Calculated properties

compound & symmetry & method & electron band mass [m₀] \\
\hline
monoclinic PtScF7 & P2_1/c & r2SCAN & 4.80 \\